Simulation summary

Within r2SCAN+U, Co2Fe3Ti(PO4)6 (R3, no. 146) is found to have a total spin moment per formula unit of 2.00 μB.
Within r²SCAN, MnGa2PoO8 (Cmmm) is found to have a total spin moment per formula unit of 0.00 μB.
Within vdW-DF2, Rb2NiCl5 (I4mm) is found to have a total spin moment per formula unit of 1.00 μB.
stannite Cu2CoGeSe4 was studied in r2SCAN+rVV10, where its total spin moment per formula unit equals 0.00 μB.
NaAgPa2N4 (P-3m1, no. 164) was studied in HSE06, where its total spin moment per formula unit equals 0.00 μB.
Within r²SCAN, cubic TiP2O7 (Pa-3, no. 205) is found to have a total spin moment per formula unit of 0.00 μB.
Within RPBE, C1b MnPtSn is found to have a total spin moment per formula unit of 3.80 μB.
Within r²SCAN, V3Fe5Zn2 (P4/mmm) (remark: the magnetic order is undecided) is found to have a total spin moment per formula unit of 6.67 μB.
Within HSE06, PbV3O8 (Cmmm, no. 65) (remark: another spin order may be lower) is found to have a total spin moment per formula unit of 3.00 μB.
Within r²SCAN, Y3Mg3N5 (R3m, no. 160) is found to have a total spin moment per formula unit of 0.00 μB.
Within HSE06, TiSe (P6_3mc, no. 186) is found to have a total spin moment per formula unit of 0.00 μB.
Ag2PdF6 (P-3m1, no. 164) was studied in r²SCAN, where its total spin moment per formula unit equals 0.00 μB.
Within r²SCAN, Ir2VSi (P4/mmm) is found to have a total spin moment per formula unit of 0.00 μB.
Within r2SCAN+rVV10, Li3TaO4 (C2/m) is found to have a total spin moment per formula unit of 0.00 μB.
CaY2As2 (P4/mbm) was studied in PBE, where its total spin moment per formula unit equals 0.00 μB.
Within r²SCAN, Au4HgSb12 (Im-3, no. 204) is found to have a total spin moment per formula unit of 0.00 μB.
Mn3WO6 (R3, no. 146) was studied in r2SCAN+U, where its total spin moment per formula unit equals 5.0 μB.
Within LDA (VWN), VW4S6Se4 (P3m1, no. 156) is found to have a total spin moment per formula unit of 0.00 μB.
Within r²SCAN, ThUBiN (P4/nmm, no. 129) is found to have a total spin moment per formula unit of 0.00 μB.
TaO2Br (Im-3, no. 204) was studied in r²SCAN, where its total spin moment per formula unit equals 0.00 μB.
Tb9Er9CrFe2Te6 (P-62m, no. 189) was studied in r²SCAN (remark: 4f moments left out), where its total spin moment per formula unit equals 3.41 μB.
GdPd2Si2 (Fmmm, no. 69) was studied in BEEF-vdW (remark: another spin order may be lower), where its total spin moment per formula unit equals 7.02 μB.
Pt2ZrSe4 (P6_3/mmc, no. 194) was studied in r2SCAN+rVV10, where its total spin moment per formula unit equals 0.00 μB.
MgV2Cl6 (C2/m, no. 12) was studied in HSE12 (remark: not the ground state), where its total spin moment per formula unit equals 6.00 μB.
Within r²SCAN, Ba2CaC6O6N6 (R-3) is found to have a total spin moment per formula unit of 0.00 μB.
RuFeAl2 (P4/mmm, no. 123) was studied in RPBE (remark: doubtful; other calculations of this phase find no net moment), where its total spin moment per formula unit equals 1.05 μB.
Within PBE0, Mg5B6O14 (P-1) is found to have a total spin moment per formula unit of 0.00 μB.
Within r²SCAN, SnSO4 (Cmcm) is found to have a total spin moment per formula unit of 0.00 μB.
Within r2SCAN+rVV10, SrLa4Zn5 (P4/mmm, no. 123) (remark: the magnetic order is undecided) is found to have a total spin moment per formula unit of 0.03 μB.
Within r2SCAN+U, Na8ZnMn2O3F8 (Cm) is found to have a total spin moment per formula unit of 0.00 μB.
Fe5Rh4Cu (P4/m, no. 83) was studied in AM05 (remark: another spin order may be lower), where its total spin moment per formula unit equals 19.48 μB.
Within r2SCAN+U, NiFeNbO4F2 (Pm, no. 6) is found to have a total spin moment per formula unit of 0.00 μB.